Simulation summary

crystal & space group & system & theory & remark & result \\
\hline
ZnNiCoZr & F-43m, No. 216 & +0.5% [111] uniaxial strain & DFT-PBEsol & - & electronic DOS in a window of about ±0.2 eV centered on the Fermi energy 0.830 states/eV per atom; avg. Fermi velocity vF 3.136 10⁵ m/s; E_strained − E_unstrained 0.188 meV per atom; uniaxial stress (tension positive) 0.939 GPa \\
Cmcm TaB(010) on P63/mmc InGaO3(10-10) & - & - & r2SCAN+rVV10 & this method failed a lab check: work of separation & W_sep 2.93 J m-2 \\